Computed values

[r2SCAN+U] triclinic O3PtTi in P-1, triclinic: share of the heat-carrying phonons' scattering that is by four-phonon collisions at 300 K by the Boltzmann equation in r2SCAN+U = 6.4 %
[r2SCAN+U] rhombohedral MgNiO2 in R-3m, rhombohedral, temperature: 300: share of the heat-carrying phonons' scattering that is by four-phonon collisions at 300 K by the Boltzmann equation in r2SCAN+U = 5.9 %, free path beyond which half of the heat is carried at 300 K by the Boltzmann equation in r2SCAN+U = 44.5 nm
[r2SCAN+U] hexagonal Mg2Mo3O8 in P63mc, hexagonal: share of the heat-carrying phonons' scattering that is by four-phonon collisions at 300 K by the Boltzmann equation in r2SCAN+U = 1.6 %
[r2SCAN+U] rhombohedral Cr2GeNiO6 in R3, rhombohedral, temperature: 300: share of the heat-carrying phonons' scattering that is by four-phonon collisions at 300 K by the Boltzmann equation in r2SCAN+U = 2.1 %, free path beyond which half of the heat is carried at 300 K by the Boltzmann equation in r2SCAN+U = 92.2 nm
[r2SCAN+U] monoclinic O6PdV2 in C2/c, monoclinic: share of the heat-carrying phonons' scattering that is by four-phonon collisions at 300 K by the Boltzmann equation in r2SCAN+U = 22.5 %